[r²SCAN] Hf4AlC3 (space group P6_3/mmc, no. 194): shear modulus G = 143 GPa, Young's modulus (Y) = 339 GPa, negative ratio of transverse to axial strain = 0.18, ρ = 11.1 g/cm^3, bulk modulus = 177 GPa, universal anisotropy factor AU = 0.04
[r²SCAN] Bi14O20(SeO4) (space group P1, no. 1): band gap Eg neglecting spin-orbit coupling (r2SCAN) = 3.17 eV
[r²SCAN] Ba2AlGe2 (space group Ibam): mean imaginary dielectric constant ε₂ due to interband transitions at wavelengths of 800 to 2500 nm = 7.0
[PET-MAD-S 1.6 (machine-learned potential)] TaNbAsP (space group P1), Sn substituting for P (next to 2 Nb and 4 Ta), 1 in 12: energy of substitution = 2.97 eV